Calculated properties

Crystal & Case & Functional & Density [g/cm³] & Mean distance to the nearest neighbour [Å] & Shortest distance from Li to its first shell of neighbours [Å] & Longest distance from Li to its first shell of neighbours [Å] & Strain normal to the (110) plane [%] \\
\hline
half-Heusler LiAlSi & +2% biaxial strain parallel to (110) & PBEsol & 1.929 & 2.572 & 2.579 & 2.598 & -0.780 \\